First-principles data

r²SCAN+rVV10 predicts that BaMgAgBi2 in I-4m2 has a unscreened plasma energy of free electrons of 3.46 eV, a least unscreened plasma energy over polarisations of 2.91 eV, a lowest plasmon of 10.15 eV, a sunlight absorbed by an opaque piece of 56 %, a daylight through a 10 nm film of 36 % and a width of hyperbolic range of 0.00 eV.

DFT (r2SCAN) predicts that Ga3Au4AgCa2 in P-4m2, #115 has a unscreened plasma energy of free electrons of 5.60 eV, a least unscreened plasma energy over polarisations of 4.70 eV, a lowest plasmon of 10.82 eV, a plasmonic quality −ε1/ε2 at 633 nm of 1.3, a sunlight absorbed by an opaque piece of 26 % and a daylight through a 10 nm film of 36 %.

r²SCAN+rVV10 gives Ca2ScHfBi4 in P2/m a unscreened plasma energy of free electrons of 2.91 eV, a least unscreened plasma energy over polarisations of 2.22 eV, a lowest plasmon of 14.22 eV, a sunlight absorbed by an opaque piece of 57 %, a daylight through a 10 nm film of 44 % and a width of hyperbolic range of 0.00 eV.

DFT (r2SCAN) predicts that AuPd in Pm-3m, #221 has a unscreened plasma energy of free electrons of 6.45 eV, a plasmonic quality −ε1/ε2 at 633 nm of 0.66, a sunlight absorbed by an opaque piece of 34 %, a daylight through a 10 nm film of 30 % and a mean interband ε2 from 800 to 2500 nm of 23.

DFT (r2SCAN) gives Al3Pd2Co in P4/mmm, #123 a unscreened plasma energy of free electrons of 5.91 eV, a least unscreened plasma energy over polarisations of 3.22 eV, a lowest plasmon of 18.34 eV, a plasmonic quality −ε1/ε2 at 633 nm of 0.66, a sunlight absorbed by an opaque piece of 35 % and a daylight through a 10 nm film of 55 %.

DFT (r2SCAN) predicts that ZnCu2La2 in Cmmm, #65 has a unscreened plasma energy of free electrons of 3.99 eV, a least unscreened plasma energy over polarisations of 3.53 eV, a lowest plasmon of 11.64 eV, a plasmonic quality −ε1/ε2 at 633 nm of 0.72, a sunlight absorbed by an opaque piece of 35 % and a daylight through a 10 nm film of 32 %.

DFT (r2SCAN) gives GaAuBaGe2 in I-4m2, #119 a unscreened plasma energy of free electrons of 3.90 eV, a least unscreened plasma energy over polarisations of 3.58 eV, a lowest plasmon of 12.58 eV, a sunlight absorbed by an opaque piece of 42 %, a daylight through a 10 nm film of 20 % and a width of hyperbolic range of 0.00 eV.

DFT (r2SCAN) predicts that CoMn in R-3m, #166 has a unscreened plasma energy of free electrons of 4.12 eV, a least unscreened plasma energy over polarisations of 1.89 eV, a lowest plasmon of 11.33 eV, a plasmonic quality −ε1/ε2 at 633 nm of 0.23, a sunlight absorbed by an opaque piece of 37 % and a daylight through a 10 nm film of 23 %.

DFT (r2SCAN) gives Al6ZnCuLa2 in P4mm, #99 a unscreened plasma energy of free electrons of 3.34 eV, a least unscreened plasma energy over polarisations of 2.31 eV, a lowest plasmon of 13.53 eV, a plasmonic quality −ε1/ε2 at 633 nm of 0.02, a sunlight absorbed by an opaque piece of 39 % and a daylight through a 10 nm film of 17 %.

DFT (r2SCAN) predicts that Ag5Ba2Ge3 in P-4m2, #115 has a unscreened plasma energy of free electrons of 3.57 eV, a least unscreened plasma energy over polarisations of 1.64 eV, a lowest plasmon of 9.84 eV, a plasmonic quality −ε1/ε2 at 633 nm of 0.09, a sunlight absorbed by an opaque piece of 41 % and a daylight through a 10 nm film of 25 %.

DFT (r2SCAN) predicts that rhombohedral Co7Gd2 has a unscreened plasma energy of free electrons of 2.68 eV, a least unscreened plasma energy over polarisations of 2.51 eV, a lowest plasmon of 13.81 eV, a plasmonic quality −ε1/ε2 at 633 nm of 0.05, a sunlight absorbed by an opaque piece of 38 % and a daylight through a 10 nm film of 18 %.

DFT (r2SCAN) predicts that Ca2Pd3Sn2 in C2/m has a unscreened plasma energy of free electrons of 3.79 eV, a least unscreened plasma energy over polarisations of 2.83 eV, a lowest plasmon of 11.92 eV, a plasmonic quality −ε1/ε2 at 633 nm of 0.40, a sunlight absorbed by an opaque piece of 41 % and a daylight through a 10 nm film of 36 %.

DFT (r2SCAN) predicts that PdHf6Te2 in P-62m, #189 has a unscreened plasma energy of free electrons of 3.05 eV, a least unscreened plasma energy over polarisations of 1.23 eV, a lowest plasmon of 18.08 eV, a plasmonic quality −ε1/ε2 at 633 nm of 0.08, a sunlight absorbed by an opaque piece of 43 % and a daylight through a 10 nm film of 24 %.

DFT (r2SCAN) gives AuNiMg2N in P4/mmm, #123 a unscreened plasma energy of free electrons of 3.03 eV, a least unscreened plasma energy over polarisations of 2.73 eV, a lowest plasmon of 3.82 eV, a width of clear window above plasmon of 0.00 eV, a plasmonic quality −ε1/ε2 at 633 nm of 0.12 and a sunlight absorbed by an opaque piece of 40 %.

DFT (r2SCAN) gives NiPd2Zn in I4/mmm a unscreened plasma energy of free electrons of 5.50 eV, a least unscreened plasma energy over polarisations of 5.21 eV, a plasmonic quality −ε1/ε2 at 633 nm of 0.18, a sunlight absorbed by an opaque piece of 36 %, a daylight through a 10 nm film of 18 % and a width of hyperbolic range of 0.00 eV.

DFT (r2SCAN) gives ZrTi2InC in P4/mmm a unscreened plasma energy of free electrons of 2.88 eV, a lowest plasmon of 16.19 eV, a sunlight absorbed by an opaque piece of 51 %, a daylight through a 10 nm film of 18 %, a width of hyperbolic range of 0.00 eV and a mean interband ε2 from 800 to 2500 nm of 19.

DFT (r2SCAN) gives HfSc5As6 in C2/m, #12 a unscreened plasma energy of free electrons of 3.57 eV, a least unscreened plasma energy over polarisations of 3.51 eV, a lowest plasmon of 17.66 eV, a sunlight absorbed by an opaque piece of 59 %, a daylight through a 10 nm film of 31 % and a width of hyperbolic range of 0.00 eV.

DFT (r2SCAN) predicts that NpAlBa2S6 in Fm-3m, #225 has a unscreened plasma energy of free electrons of 1.38 eV, a lowest plasmon of 13.04 eV, a sunlight absorbed by an opaque piece of 76 %, a daylight through a 10 nm film of 65 % and a mean interband ε2 from 800 to 2500 nm of 4.5.